crystal & symmetry & theory & result \\
\hline
HfAsTe & Immm & DFT-r2SCAN & cell volume V 270.0 Å³; number of atoms in the cell 12; volume per atom 22.50 Å³ \\
SnPtCa$_{2}$ & P4/mmm & OFR2 & cell volume V (4 atoms) 95.33 Å³ \\